Simulation summary

Formula, Symmetry, Case, Method, Result
Cr8FeSe16Zn3, "R3m, No. 160", -, r²SCAN, energy above the convex hull 0.0 meV atom⁻¹; atomisation energy per atom 3.59 eV per atom; density ρ 5.49 g/cm³
AlPS4, "P-42c, No. 112", at 300 K, r2SCAN+rVV10, "median speed of heat-carrying phonons along the highest-κ direction 3.9 km s⁻¹; median phonon lifetime (heat-carrying modes, κ_max direction) 3.0 ps"
Na(BF4)2, C2/m, -, r2SCAN+rVV10, Js 0.088 T
Rb2Li2ZrO4, C2/m, -, r²SCAN, theoretical energy gap 4.09 eV